| compound | case | theory | remark | heat of solution with respect to the pure elemental solute [eV] |
|---|---|---|---|---|
| δ-Sb2Te | isolated La solute atom | r²SCAN+rVV10 | it replaces Sb; with a chemical potential of 0.0 eV for the replaced atom | -3.49 |